First-principles data

Within r²SCAN, the rubidium indium zirconium fluoride RbInZrF6 (P-31c) is found to have a Zr–F nearest-neighbor distance of 2.02 angstrom, an In–F nearest-neighbor distance of 2.73 angstrom and a Rb–F nearest-neighbor distance of 2.93 angstrom. intermetallic Y2RuRhZn (Imm2) was studied in r²SCAN, where its Ru–Zn nearest-neighbor distance equals 2.58 angstrom, its Rh–Zn nearest-neighbor distance equals 2.62 angstrom and its Y–Rh nearest-neighbor distance equals 2.87 angstrom. intermetallic CuAg2Zn6 (Cmmm) was studied in r²SCAN, where its Cu–Zn nearest-neighbor distance equals 2.46 angstrom and its Ag–Zn nearest-neighbor distance equals 2.74 angstrom. Sc3HfNi2 (Pmc21) was studied in r²SCAN, where its Hf–Ni nearest-neighbor distance equals 2.49 angstrom and its Sc–Ni nearest-neighbor distance equals 2.52 angstrom. intermetallic NiAuBi3 (C2/m) was studied in r²SCAN, where its nearest-neighbour Ni–Ni distance equals 2.65 angstrom, its Ni–Bi nearest-neighbor distance equals 2.72 angstrom and its Au–Bi nearest-neighbor distance equals 2.87 angstrom. Within r²SCAN, intermetallic Mg3In2Ga2 (C2/m) is found to have a Mg–Ga nearest-neighbor distance of 2.90 angstrom and an In–Ga nearest-neighbor distance of 3.00 angstrom. Ag5AtF4 (C2/m) was studied in r²SCAN, where its Ag–F nearest-neighbor distance equals 2.19 angstrom and its Ag–At nearest-neighbor distance equals 2.97 angstrom. Sr5Ge2Sb2 (Cmce) was studied in r2SCAN+rVV10, where its nearest-neighbour Ge–Ge distance equals 2.45 angstrom and its Sr–Sb nearest-neighbor distance equals 3.29 angstrom. Within r²SCAN, Zr4CNS2 (P-3m1) is found to have a Zr–N nearest-neighbor distance of 2.29 angstrom, a Zr–C nearest-neighbor distance of 2.32 angstrom and a Zr–S nearest-neighbor distance of 2.67 angstrom. Sc4PdZn2In (R-3m) was studied in r²SCAN, where its Sc–Pd nearest-neighbor distance equals 2.76 angstrom, its Sc–Zn nearest-neighbor distance equals 2.86 angstrom and its Sc–In nearest-neighbor distance equals 2.99 angstrom. the nickel arsenide Ni12As5 (I4/m) was studied in r²SCAN, where its Ni–As nearest-neighbor distance equals 2.31 angstrom. CoMn3O8 (R-3m) was studied in r2SCAN+U, where its Co–O nearest-neighbor distance equals 1.88 angstrom and its Mn–O nearest-neighbor distance equals 1.91 angstrom. Within r²SCAN, the lithium magnesium ruthenium hydride LiMg4Ru2H13 (P63/mmc) is found to have a Ru–H nearest-neighbor distance of 1.67 angstrom, a Mg–H nearest-neighbor distance of 1.84 angstrom and a Li–H nearest-neighbor distance of 2.13 angstrom. NaCuTiO3 (Pnma) was studied in r²SCAN, where its Ti–O nearest-neighbor distance equals 1.80 angstrom, its Cu–O nearest-neighbor distance equals 1.82 angstrom and its Na–O nearest-neighbor distance equals 2.25 angstrom. Within r²SCAN, Sr2AgZn6Al (C2/m) is found to have a nearest-neighbour Zn–Zn distance of 2.54 angstrom, a Zn–Al nearest-neighbor distance of 2.57 angstrom, an Ag–Zn nearest-neighbor distance of 2.63 angstrom and a Sr–Zn nearest-neighbor distance of 3.27 angstrom. intermetallic CaAg8Bi3 (P3m1) was studied in r²SCAN, where its nearest-neighbour Ag–Ag distance equals 2.82 angstrom, its Ag–Bi nearest-neighbor distance equals 3.17 angstrom and its Ca–Ag nearest-neighbor distance equals 3.31 angstrom. the rubidium calcium vanadium oxide Rb3CaV2O8 (C2/m) was studied in r²SCAN, where its V–O nearest-neighbor distance equals 1.70 angstrom, its Ca–O nearest-neighbor distance equals 2.34 angstrom and its Rb–O nearest-neighbor distance equals 2.76 angstrom. La2Ir5Ga2 (R-3m) was studied in r²SCAN, where its Ir–Ga nearest-neighbor distance equals 2.52 angstrom, its nearest-neighbour Ir–Ir distance equals 2.66 angstrom, its La–Ir nearest-neighbor distance equals 3.12 angstrom and its La–Ga nearest-neighbor distance equals 3.22 angstrom. the barium nickel rhenium oxide Ba4NiRe2O12 (R-3m) was studied in r2SCAN+U, where its Re–O nearest-neighbor distance equals 1.82 angstrom, its Ni–O nearest-neighbor distance equals 2.11 angstrom and its Ba–O nearest-neighbor distance equals 2.81 angstrom. SrN2 (C2/c) was studied in r²SCAN, where its nearest-neighbour N–N distance equals 1.25 angstrom and its Sr–N nearest-neighbor distance equals 2.48 angstrom. Gd3Al4CmO12 (Pm) was studied in r²SCAN, where its Al–O nearest-neighbor distance equals 1.90 angstrom, its Gd–O nearest-neighbor distance equals 2.30 angstrom and its minimum Cm–O interatomic distance equals 2.34 angstrom. Within r2SCAN+rVV10, PdUCl6 (C2/m) is found to have a Pd–Cl nearest-neighbor distance of 2.48 angstrom and a U–Cl nearest-neighbor distance of 2.50 angstrom. intermetallic Sr2Ca3Zn4 (P21/c) was studied in r²SCAN, where its nearest-neighbour Zn–Zn distance equals 2.55 angstrom, its Ca–Zn nearest-neighbor distance equals 3.11 angstrom and its Sr–Zn nearest-neighbor distance equals 3.34 angstrom. pyrochlore Sm2Tc2O7 was studied in r²SCAN, where its Tc–O nearest-neighbor distance equals 2.02 angstrom and its Sm–O nearest-neighbor distance equals 2.24 angstrom.